* Li₂MnO₆Po (space group Pnn2): r2SCAN density-of-states mass of conduction electrons 3.6 m_0, NC (300 K) 1.7e+20 cm⁻³, E(next same-spin CB) − E(lowest CB) 0.00 eV, mh* 8.3 m_0, hole density-of-states effective mass 12 m_0, effective density of states in the valence band at 300 K 1.1e+21 cm⁻³